* Cu2ThH2 (P6/mmm, no. 191): DFT (r2SCAN) volume of the conventional unit cell (5 atoms) 61.30 Å³, volume per atom 12.26 Å³
* AlScLi2O4 (R-3m, no. 166): DFT (PBEsol) conventional cell volume (hexagonal axes, Z = 6) 534.1 Å³
* RuTlCs2F6 (Fm-3m, no. 225): DFT (r2SCAN) volume of the conventional unit cell (Z = 4) 798.3 Å³
* As3AlN3Sb (Cm, no. 8): PET-MAD-S 1.6 (machine-learned potential) volume of the conventional unit cell 279.1 Å³, number of formula units Z 2
* BiYCs3Sb (Pccm, no. 49): DFT (r2SCAN) unit cell volume (Z = 4) 1257 Å³, volume per atom 52.38 Å³
* AgLiPd2Zr2 (Amm2, no. 38): MACE-MPA-0 (machine-learned potential) unit cell volume 216.6 Å³, number of atoms in the cell 12
* TePCl (P3m1): MACE-MPA-0+D3(BJ) (machine-learned potential) unit cell volume (Z = 1) 77.41 Å³, volume per atom 25.80 Å³
* InHf2P (P6_3/mmc, no. 194): r²SCAN+rVV10 unit cell volume 162.7 Å³, number of atoms in the cell 8
* HfMgN2 (R-3m, no. 166): PET-MAD-S 1.6 (machine-learned potential) conventional cell volume (hexagonal axes) 134.1 Å³, number of formula units Z 3
* LaRh2GeP (I4mm): BEEF-vdW conventional cell volume 179.8 Å³, number of formula units Z 2
* Ru3Ta2 (I4/mmm, no. 139): DFT (r2SCAN) volume of the conventional unit cell (10 atoms) 156.8 Å³
* WCrSi4 (F222, no. 22): DFT (PBEsol) unit-cell volume (Z = 4) 301.6 Å³